DFT results

Pb2AuI7 in P-1 was studied in DFT-HSE06, where its calculated gap between filled and empty levels equals 1.570 eV. Within DFT-r2SCAN, MgZrCu in I4mm is found to have a nearest neighbours (Mg–Cu) of 2.74 Å and a nearest neighbours (Zr–Cu) of 2.79 Å. SrGeN2 in I-42d was studied in DFT-HSE06, where its calculated least direct gap equals 3.91 eV and its calculated band gap with spin-orbit coupling equals 3.91 eV. MoPt2Ge2Si in Pmc21 was studied in DFT-r2SCAN, where its field gradient Vzz (Mo) equals -3.88 ×10²¹ V/m², its field gradient's asymmetry (Mo) equals 0.81, its quadrupole coupling size (Mo) equals 2.06 MHz, its highest NQR line (Mo) equals 0.563 MHz and its field gradient Vzz (Si) equals -3.51 ×10²¹ V/m². C14H14MnN10 in P-1 was studied in r2SCAN+rVV10, where its field gradient Vzz (Mn) equals -0.70 ×10²¹ V/m², its field gradient's asymmetry (Mn) equals 0.61, its quadrupole coupling size (Mn) equals 5.59 MHz and its highest NQR line (Mn) equals 1.58 MHz. The (111) facet of Ca2SnO2S2 in C2/m (terminated by O over S, from the bulk band edges) was studied in DFT-r2SCAN, where its surface electron affinity equals 2.66 eV. Within r2SCAN+rVV10, BiTeS in C2/m is found to have a formation energy of -0.28 eV/atom. Within r2SCAN+rVV10, K3Pr2SmSe6 in C2/m (remark: 4f levels left out) is found to have an energy above hull of 1 meV/atom and a density of 4.64 g/cm³.